DFT results

At the DFT (r2SCAN) level, Au4S3Tl2 (space group Pmmn, #59) shows an elastic constant (C11) of 58.7 GPa, an elastic constant (C12) of 17.0 GPa, an elastic constant (C13) of 25.4 GPa, an elastic constant (C22) of 33.5 GPa, an elastic constant (C23) of 19.9 GPa and an elastic constant (C33) of 38.7 GPa. At the DFT (r2SCAN) level, RbIO2F2 (space group Pca21) shows an elastic constant (C11) of 34.7 GPa, an elastic constant (C12) of 17.5 GPa, an elastic constant (C13) of 9.5 GPa, an elastic constant (C22) of 31.2 GPa, an elastic constant (C23) of 21.3 GPa and an elastic constant (C33) of 34.4 GPa. According to r2SCAN+rVV10, GaGeS3 (space group C2/m, #12) has an elastic constant (C11) of 32.0 GPa, an elastic constant (C12) of 10.1 GPa, an elastic constant (C13) of 10.1 GPa, an elastic constant (C22) of 157 GPa, an elastic constant (C23) of 13.4 GPa and an elastic constant (C33) of 29.8 GPa. According to r2SCAN+rVV10, Ba3Ga2Sb4 (space group C2/c) has an elastic constant (C46) of -0.9 GPa. According to DFT (r2SCAN), CoNb2S4 (space group Pnnm, #58) has an elastic constant (C44) of 67.2 GPa, an elastic constant (C55) of 78.7 GPa and an elastic constant (C66) of 67.6 GPa. At the DFT (r2SCAN) level, CsNdO12P4 (space group P21, #4) shows an elastic constant (C46) of 4.3 GPa. According to DFT (r2SCAN), TiVAs2 (space group P-3m1) has an elastic constant (C11) of 157 GPa, an elastic constant (C12) of 49.3 GPa, an elastic constant (C13) of 99.0 GPa, an elastic constant (C33) of 192 GPa, an elastic constant (C44) of 118 GPa and an elastic constant (C14) of -0.1 GPa. According to r2SCAN+U, F11Ni6O (space group P1, #1) has an elastic constant (C45) of -1.3 GPa, an elastic constant (C46) of -1.4 GPa and an elastic constant (C56) of 26.0 GPa. At the r2SCAN+U level, Mn2MoO9Sr3 (space group P-3m1, #164) shows an elastic constant (C11) of 275 GPa, an elastic constant (C12) of 100 GPa, an elastic constant (C13) of 95.1 GPa, an elastic constant (C33) of 285 GPa, an elastic constant (C44) of 81.1 GPa and an elastic constant (C14) of 8.2 GPa. At the DFT (r2SCAN) level, Al5SiSr5 (space group P-6m2, #187) shows an elastic constant (C11) of 70.7 GPa, an elastic constant (C12) of 23.7 GPa, an elastic constant (C13) of 22.9 GPa, an elastic constant (C33) of 75.7 GPa and an elastic constant (C44) of 22.0 GPa. At the DFT (r2SCAN) level, AsGe3La2Pd4 (space group P4mm, #99) shows an elastic constant (C11) of 177 GPa, an elastic constant (C12) of 64.1 GPa, an elastic constant (C13) of 93.1 GPa, an elastic constant (C33) of 167 GPa, an elastic constant (C44) of 51.9 GPa and an elastic constant (C66) of 33.6 GPa. At the DFT (r2SCAN) level, LaPd2GaGe (space group P4/nmm) shows an elastic constant (C11) of 163 GPa, an elastic constant (C12) of 65.5 GPa, an elastic constant (C13) of 106 GPa, an elastic constant (C33) of 144 GPa, an elastic constant (C44) of 43.6 GPa and an elastic constant (C66) of 13.2 GPa.